Calculated properties

CdSn2Se3 (Immm) | r2SCAN | cell volume (Z = 2) 311.7 Å³
TiIr₈ (I4/mmm) | r2SCAN | unit cell volume (18 atoms) 258.2 Å³
cuprous hexafluoroantimonate (CuSbF₆) (R3̄) | r2SCAN | volume of the unit cell (hexagonal axes) 356.6 Å³ | number of atoms in the cell 24
Li₂BiInS₄ (P2/c) | r2SCAN | unit cell volume 324.6 Å³ | number of formula units Z 2
Ti₃GaC (Cmcm) | r2SCAN | unit cell volume (20 atoms) 281.0 Å³
RhPt₅ (P2/m) | r2SCAN+D3(BJ)-ATM | conventional cell volume (Z = 1) 89.73 Å³
LiTiZr2O6 (I4/m) | SevenNet-0 (machine-learned potential) | volume of the unit cell (20 atoms) 210.0 Å³
NiAlP (Pnma) | PBE | unit cell volume (12 atoms) 159.2 Å³
Sc₅PBi₃As (Imm2) | PET-OMat-S (machine-learned potential) | volume of the unit cell (20 atoms) 485.1 Å³
Li2SnF6 (P-31m) | revTPSS | unit-cell volume 97.64 Å³ | number of formula units Z 1 | volume per atom 10.85 Å³
lanthanum oxysulphide (La₂O₂S) (Pnnm) | PBEsol | unit-cell volume (10 atoms) 191.9 Å³ | volume per atom 19.19 Å³
Ca3Mg2Al (Cmmm) | r2SCAN | unit-cell volume 698.6 Å³ | number of atoms in the cell 24